{"compound": "USb2", "space_group": "Pnma, no. 62", "method": "v2-sregTM", "remark": "another spin order may be lower", "magnetic moment [μB/formula unit]": 2.15}
{"compound": "CaNbO3", "space_group": "Pnma", "method": "DFT (r2SCAN)", "magnetic moment [μB/formula unit]": 0.00}
{"compound": "La16MgCu15Sb32", "space_group": "I-42m, no. 121", "method": "r²SCAN+rVV10", "magnetic moment [μB/formula unit]": 0.00}
{"compound": "NaNpO3", "space_group": "Im-3", "method": "DFT (r2SCAN)", "magnetic moment [μB/formula unit]": 2.0}
{"compound": "Hf5MnGa3", "space_group": "P63/mcm", "method": "DFT (r2SCAN)", "remark": "the magnetic order is undecided", "magnetic moment [μB/formula unit]": 0.13}
{"compound": "BaZrSe2", "space_group": "P4/mmm", "method": "DFT (r2SCAN)", "magnetic moment [μB/formula unit]": 0.00}
{"compound": "CoIrRu2CuAl5", "space_group": "Pm", "method": "DFT-PBE", "magnetic moment [μB/formula unit]": 0.20}
{"compound": "Ag2Mg3C9Cl8", "space_group": "P-3m1", "method": "r²SCAN+rVV10", "magnetic moment [μB/formula unit]": 0.00}